Calculations on Pb4CdS3Se2 (space group I4mm, No. 107) with vdW-DF3-opt1 yield a unit cell volume (Z = 2) of 519.1 Å³.
Calculations on BaHfP2O8 (space group C2/m) with r2SCAN yield a unit cell volume of 357.6 Å³, a number of atoms in the cell of 24 and a volume per atom of 14.90 Å³.
Calculations on lead cadmium selenide (PbCdSe2) (space group I-42d, No. 122) with PBEsol yield a unit cell volume (Z = 4) of 531.7 Å³ and a volume per atom of 33.23 Å³.
Calculations on La3PAs2 (space group Immm) with r2SCAN yield a unit cell volume of 349.6 Å³, a number of formula units Z of 2 and a volume per atom of 29.13 Å³.
With SevenNet-l3i5 (machine-learned potential), we obtain for SiSn (space group P3m1, No. 156) a unit cell volume of 165.6 Å³ and a number of formula units Z of 3.
With r2SCAN, we obtain for HfZr2O (space group C2/c) a unit cell volume (16 atoms) of 283.2 Å³.
Calculations on CoNi2Ga intermetallic (space group P4/mmm, No. 123) with MACE-MPA-0 (machine-learned potential) yield a unit cell volume (Z = 1) of 46.08 Å³.
With MACE-MPA-0 (machine-learned potential), we obtain for Hf4InGa intermetallic (space group C2/m, No. 12) a unit cell volume of 249.9 Å³ and a number of formula units Z of 2.
With r2SCAN, we obtain for Tl2MoO4 (space group C2) a unit cell volume of 546.3 Å³, a number of formula units Z of 4 and a volume per atom of 19.51 Å³.
With r2SCAN+rVV10, we obtain for Zn2Sn2As3P (space group P1, No. 1) a unit cell volume of 388.5 Å³, a number of atoms in the cell of 16 and a volume per atom of 24.28 Å³.
With PBE, we obtain for cobalt nickel silicide (CoNiSi2) (space group Pmm2, No. 25) a unit cell volume (Z = 1) of 45.81 Å³.
Calculations on ZrPtZn (space group P-62m) with PBEsol yield a unit cell volume (Z = 3) of 152.7 Å³.
Calculations on YZr5N6 (space group C2/m) with r2SCAN+rVV10 yield a unit cell volume of 295.7 Å³ and a number of formula units Z of 2.
Calculations on barium gold silver germanide (BaAuAgGe2) (space group I-4m2, No. 119) with SevenNet-0 (machine-learned potential) yield a unit cell volume of 235.7 Å³, a number of atoms in the cell of 10 and a volume per atom of 23.57 Å³.
Calculations on BaYB12 (space group P4/mmm) with r2SCAN+rVV10 yield a unit cell volume of 144.6 Å³ and a number of atoms in the cell of 14.
Calculations on HfTiTl4Al6 intermetallic (space group Fmm2, No. 42) with PBEsol yield a unit cell volume (48 atoms) of 968.6 Å³.
With PBEsol, we obtain for ScSnO (space group P4/nmm) a unit cell volume (Z = 2) of 102.4 Å³.
With LDA, we obtain for TaWCN (space group P3m1, No. 156) a unit cell volume of 41.57 Å³, a number of formula units Z of 1 and a volume per atom of 10.39 Å³.
With r2SCAN, we obtain for ZrPt2 intermetallic (space group I4/mmm, No. 139) a unit cell volume of 104.9 Å³ and a number of atoms in the cell of 6.
Calculations on erbium cobalt boride (ErCo3B2) (space group P6/mmm, No. 191) with PET-OMat-S (machine-learned potential) yield a unit cell volume of 64.47 Å³ and a number of atoms in the cell of 6.
Calculations on indium aluminum nitride (InAl5N6) (space group P31m, No. 157) with r2SCAN-L yield a unit cell volume (12 atoms) of 133.6 Å³.
Calculations on titanium nickel silicide (TiNiSi2) (space group Pmn2_1, No. 31) with PBEsol yield a unit cell volume of 101.6 Å³ and a number of atoms in the cell of 8.
With r2SCAN, we obtain for yttrium copper silicide (Y3Cu4Si4) (space group Immm, No. 71) a unit cell volume of 368.3 Å³ and a number of atoms in the cell of 22.
Calculations on Ba3Mg2Sn3 (space group Cmcm) with r2SCAN yield a unit cell volume (32 atoms) of 1119 Å³.